Simulation summary

1. ZrW2N3 (I4/mmm): r2SCAN cell volume V (Z = 2) 128.6 Å³
2. orthorhombic Sc6GeSe5 (Pmmm): r2SCAN cell volume V 246.1 Å³, number of atoms in the cell 12, volume per atom 20.51 Å³